DFT results

When cubic PbTiO3 [Pm-3m, cubic] is calculated with r²SCAN, the density is 8.26 g/cm³, the energy above competing phases is 30 meV/atom and the cohesive energy is 5.72 eV/atom. Measurements on PbTiO3 (macedonite, tetragonal, P4mm) find a density of 7.82 g/cm³ (natural mineral). When triclinic Na3Li(C2O4)2 [P1, triclinic] is calculated with r2SCAN+rVV10, the density is 2.42 g/cm³, the energy above competing phases is 38 meV/atom and the cohesive energy is 5.35 eV/atom. We ran r²SCAN on orthorhombic SrMgZnAl2 [Imm2, orthorhombic] and found that its interband ε2 (0.5 eV) is 33, its interband ε2 (0.75 eV) is 17, its interband ε2 (1 eV) is 14, its interband ε2 (1.25 eV) is 18, its interband ε2 (1.5 eV) is 19 and its interband ε2 (2 eV) is 28. We ran r²SCAN on HfCu2As2 [P-3m1] and found that its nearest neighbours (Cu–As) is 2.40 Å and its nearest neighbours (Hf–As) is 2.74 Å. We ran HSEsol on monoclinic Ca3MoO6 [P2_1/c, monoclinic] and found that its net moment is 0.0 μB/atom. We ran DD-RSH-CAM on a tellurium-on-zinc antisite in rhombohedral ordered Cd0.8Zn0.2Te [R3m, rhombohedral] and found that its transition level above valence band (+2/+1) is 0.24 eV, its transition level below conduction band (+2/+1) is 1.74 eV, its transition level above valence band (+1/0) is 0.52 eV, its transition level below conduction band (+1/0) is 1.47 eV, its transition level above valence band (0/-1) is 1.59 eV and its transition level below conduction band (0/-1) is 0.40 eV. When orthorhombic CuMgO2 [Cmme, orthorhombic] is calculated with r²SCAN, the energy above hull is 38 meV/atom, the cohesive energy is 4.66 eV/atom and the density is 5.28 g/cm³. When trigonal Au7Ni2Sn2Sb [P-3m1, trigonal] is calculated with PBEsol, the density of states within about 0.4 eV of the Fermi level is 0.551 states/eV per atom. We ran PBEsol on rhombohedral MgCdC2N4 [R-3m, rhombohedral] (superlattice with 1/1 periodicity) and found that its bulk modulus is 99 GPa. We ran B1WC on tetragonal InAlB2N4 [I-42m, tetragonal] and found that its volume is 9 Å³/atom. When hexagonal La3TiBi5 [P6_3/mcm, hexagonal] is calculated with r2SCAN+rVV10, the shear modulus is 32.1 GPa, the Young's modulus is 81.6 GPa, the Poisson ratio is 0.27, the density is 9.43 g/cm³, the hydrostatic bulk modulus is 59.8 GPa and the universal anisotropy index is 0.09. When YHfAu4 [P4/mmm] is calculated with r²SCAN, the interband ε2 (3 eV) is 14 and the interband ε2 (5 eV) is 11. When monoclinic MgNb2O6 [C2/m, monoclinic] is calculated with r²SCAN, the energy above hull is 73 meV/atom, the cohesive energy is 6.43 eV/atom and the density is 4.56 g/cm³. Measurements on MgNb2O6 (magnocolumbite, Pbcn) find a density of 4.99 g/cm³. When tetragonal TiMoN [P4/mmm, tetragonal] is calculated with LDA, the volume is 12 Å³/atom. When tetragonal Ti2PdPtZn4 [P-4m2, tetragonal] is calculated with r²SCAN, the resistivity times mean free path along worst axis is 28.2 ×10⁻¹⁶ Ω m². When tetragonal La4Ag3O4S4 [I-42m, tetragonal] is calculated with r²SCAN, the volume is 20 Å³/atom. We ran HSE06 on CuGe2P3 [Imm2] (remark: doubtful) and found that its calculated band gap is 0.5 eV. Experiment gives CuGe2P3 (phase not stated) a band gap of 0.9 eV (298 K). We ran r²SCAN on tetragonal PtScTaO6 [P4_2nm, tetragonal] (300 K) and found that its cubic forces at classical thermal displacements percent of harmonic is 14, its four phonon percent of heat carrying phonons scattering is 4 and its tunnelling percent of conductivity is 2. We ran r2SCAN+rVV10 shifted to the HSE06 gap on hexagonal GdUH2I4 [P-6m2, hexagonal] and found that its calculated onset above band gap is 0.33 eV, its onset of direct absorption at 10 per μm is 2.12 eV, its direct absorption at 589 nm is 8.7 per μm and its efficiency of an ideal solar cell 0.5 μm thick by direct absorption is 20.7 %. We ran r²SCAN on orthorhombic Y3MgPd3 [Cmcm, orthorhombic] and found that its unscreened plasma energy of free electrons is 3.35 eV, its least unscreened plasma energy over polarisations is 2.12 eV, its lowest plasmon is 11.46 eV, its plasmonic quality −ε1/ε2 at 633 nm is 0.66, its sunlight absorbed by an opaque piece is 37 % and its daylight through a 10 nm film is 40 %. When monoclinic Cs2ThS3 [C2/m, monoclinic] is calculated with r2SCAN+rVV10, the electron mass (at 6° from the normal to the bc plane) is 0.90 m_e, the electron mass (along b) is 0.92 m_e and the electron mass (at 6° from c) is 1.4 m_e. We ran r²SCAN on RbGd3F10 [P63mc] and found that its mean phonon frequency (Rb) is 74 cm-1, its mean phonon frequency (Gd) is 149 cm-1 and its mean phonon frequency (F) is 270 cm-1. When orthorhombic TlEuBr3 [Cmcm, orthorhombic] is calculated with HSE06, the calculated band gap is 2.6 eV. We ran r2SCAN+rVV10 on the I-42d copper indium diselenide (110)/F-43m SiGe(110) interface (remark: not checked against measurements) and found that its valence offset (film less substrate) is -0.33 eV and its conduction offset (film less substrate) is -1.00 eV.